DFT results

compound & symmetry & case & method & result \\
\hline
K$_2$Tl$_2$Se$_2$S & C2/m, No. 12 & - & HSE06 & calculated least direct gap 0.59 eV; calculated band gap with spin-orbit coupling 0.43 eV; calculated least direct gap with spin-orbit coupling 0.57 eV \\
Hg2CuTi-type Mn$_2$NiAl & - & - & r²SCAN & mean Bader charge (Mn) 0.05 e; mean Bader charge (Ni) -1.28 e; mean Bader charge (Al) 1.17 e \\
SrRhPdAs2 & I-4m2 & - & r²SCAN & mean Bader charge (Sr) 1.43 e; mean Bader charge (Rh) -0.37 e; mean Bader charge (Pd) -0.32 e; mean Bader charge (As) -0.37 e \\
LaHBr$_2$ & P6$_3$/mmc, No. 194 & nanosheet, 2 layers & r²SCAN+D3(BJ) & cleavage energy 0.22 J/m² \\